{"compound": "Ba2GeBiAs", "space_group": "#11", "method": "HSE", "calculated energy gap [eV]": 0.00}